Within the relaxation of a second structure type (r²SCAN), beta-Br₂Sr (space group Fm-3m, #225) is found to have a calculated Kohn–Sham gap of the rutile phase of 5.11 eV.